Calculated properties

crystal  space group  system  method  surface ionization potential (IP) [eV]
Mg₂Mn(PO₄)₂(131̄)  P2₁/c, #14  O termination above O, O and O, from the bulk band edges  r²SCAN+U  6.45
BaCuTeF(102)  P4/nmm, #129  CuF termination above BaTe, from the bulk band edges  r2SCAN meta-GGA  3.66
Mg₃Nb₂O₈(201̄)  C2/m, #12  O termination above Nb, from the bulk band edges  HSE06 hybrid DFT  9.92
Ba₂Zn₃As₂O₂(105)  I4/mmm, #139  a half layer of O termination above Zn, from the bulk band edges  HSE06 hybrid DFT  3.77
K₃ZnH₅(110)  I4/mcm, #140  a half layer of K₂H₂ termination above K, from the bulk band edges  HSE06 hybrid DFT  4.84
cesium hexafluorobromate(112̄0)  R3̄m, #166  5.8 Å thin film  PBEsol+D3  7.95
In2PAs  Pca21  (100) surface, 7.3 Å film  HSEsol  5.69
AgIn₃P₂Se₂(001)  P4̄m2, #115  -  r²SCAN+rVV10  5.98
BaAs₂(001)  Pc, #7  Ba termination above BaAs, from the bulk band edges  HSE06 hybrid DFT  3.40
P2TeS6  R3  (0001) surface, ending in 3 S over P, from the bulk band edges  r²SCAN+rVV10  6.21
Rb2PdH4  P42/mnm  (201) surface, ending in H over half a plane of Rb, H and Pd, from the bulk band edges  HSE06 hybrid DFT  5.33
La₄Bi₂S₉(001)  Pnma, #62  S termination above Bi, from the bulk band edges  HSE06 hybrid DFT  5.29
strontium hafnate(010)  Cmcm, #63  O termination above Hf₂O₂, from the bulk band edges  r2SCAN meta-GGA  5.97
ordered Cd₀.₅Zn₀.₅Se(101̄0)  P3m1, #156  CdSe termination above ZnSe, from the bulk band edges  r²SCAN+rVV10  5.69
Gd₂WO₆(120)  P2₁2₁2₁, #19  a half layer of O termination above a half layer of O and O, from the bulk band edges  HSE06 hybrid DFT  7.79
ordered Mg₀.₂₅Zn₀.₇₅Se(102)  I4̄2m, #121  MgZn₃Se₄ termination above MgZn₃Se₄, from the bulk band edges  HSE06 hybrid DFT  6.47
Ag₂Pd(SO₄)₂(001)  P1̄, #2  O termination above AgO, from the bulk band edges  HSE06 hybrid DFT  7.42
MgGeN2  I-42d  (110) surface, 6.6 Å film  DFT-LDA  5.40
cesium nickel fluoride(011̄2)  R3̄m, #166  a half layer of F termination above Cs, from the bulk band edges  r²SCAN+U  6.65
YScN₂(110)  I4₁/amd, #141  16.6 Å thin film  AM05  2.69
BaLa2Cr2TiO9  Cmmm  (110) surface, ending in BaO over CrO2, from the bulk band edges  r²SCAN+U  2.82
In3SbS6  P21/m  (101) surface  r2SCAN meta-GGA  5.60
scheelite-type barium tungstate(001)  -  6.3 Å thin film  DFT-LDA  7.06
Sr2CaO3  P-3m1  (01-12) surface  r²SCAN+rVV10  3.89